Simulation summary

[HSE06 hybrid DFT] SnSr2I6 (space group R-3m, No. 166): theoretical lowest direct bandgap = 2.801 eV
[r2SCAN meta-GGA] beta-potassium silanide (space group Pnma, No. 62): electron Fröhlich coupling constant = 2.36, polaron binding energy for electrons = 81 meV, conduction-band polaron mass = 1.1 m_0, hole–LO-phonon Fröhlich coupling αh = 5.09, Eb (hole polaron) = 183 meV, ⟨ħω_LO⟩ = 34 meV